First-principles data

trigonal SnSi₂Ge₃ in No. 156 by GFN1-xTB (tight binding) → conventional cell volume (6 atoms) 147.6 Å³, volume per atom 24.60 Å³
Sc16Mo7SeO48 in Fmmm by r2SCANh → cell volume (288 atoms) 3312 Å³